Calculated properties

Tl₂HfCl₄I₂ in No. 12 by PBEsol -> unit cell volume 561.0 Å³, number of atoms in the cell 18
Sr4InSi3 in Pmm2 by r²SCAN -> unit cell volume 239.5 Å³, number of atoms in the cell 8
LiNiRuO₄ in No. 13 by r²SCAN+U -> unit cell volume 147.7 Å³, number of formula units Z 2
InCo₅S₈ in No. 12 by PBEsol -> unit cell volume (28 atoms) 416.2 Å³
RuRhCo₆ in No. 25 by PET-OMat-S (machine-learned potential) -> unit cell volume (8 atoms) 94.31 Å³
hexagonal MoP by LDA -> unit cell volume 27.93 Å³, number of formula units Z 1, volume per atom 13.97 Å³
Ca2TiNiO6 in P4/mmm by PBEsol -> unit cell volume 106.2 Å³, number of formula units Z 1
Ba₃CdNb₂O₉ in No. 164 by r²SCAN -> unit cell volume (Z = 1) 218.7 Å³
LiBC₂O₆ in No. 34 by PBE0 -> unit cell volume (20 atoms) 197.0 Å³
InB₆As₃Sb₄ in No. 160 by PBEsol -> unit cell volume (hexagonal axes) 754.2 Å³, number of atoms in the cell 42
HfSe in No. 187 by r²SCAN -> unit cell volume (Z = 1) 38.46 Å³, volume per atom 19.23 Å³
Y₂Ni₈SnGe in No. 71 by PET-OMat-S (machine-learned potential) -> unit cell volume 351.6 Å³, number of formula units Z 2
MgZnHg₄Te₆ in No. 8 by PET-OMat-S+D3(BJ) (machine-learned potential) -> unit cell volume (24 atoms) 803.6 Å³, volume per atom 33.48 Å³
Pd₅P in No. 12 by r²SCAN -> unit cell volume (24 atoms) 357.1 Å³
cubic LaNiO₃ by PBEsol -> unit cell volume 54.06 Å³, number of atoms in the cell 5
Lu₂In₂GaN₅ in No. 166 by PBEsol -> unit cell volume (hexagonal axes, Z = 3) 364.4 Å³, volume per atom 12.15 Å³